Computed values

At the hybrid DFT (HSE06) level, α-titanium nitride bromide (Pmmn) shows an E_g (HSE06) of 1.60 eV.